Computed values

We ran r2SCAN+rVV10 on SbF3 (space group Ama2) and found that its ρ is 4.78 g cm⁻³, its formation energy with respect to competing phases is -79 meV per atom and its cohesive energy Ec is 3.87 eV per atom. As measured, it has a density of 4.385 g/cm³ (298 K) and a cohesive energy of 3.66 eV per atom (heats of formation).
When the lithium osmium silicide LiOs2Si (space group Fm-3m) is calculated with r2SCAN meta-GGA, the atomic volume is 12.1 A^3/atom.
When rock-salt calcium sulfide (under 3 GPa) is calculated with DFT (PBEsol), the direction-averaged lattice contribution to the thermal conductivity at 300 K is 38.47 W/m-K and the direction-averaged lattice contribution to the thermal conductivity at 300 K with every element isotopically pure is 41.67 W/m-K.
We ran a fit to the RPA's screening (on r2SCAN's bands) on Li4Al3H12(BH4) (space group I-4) and found that its range-separation parameter of the model dielectric function is 1.10 Å⁻¹.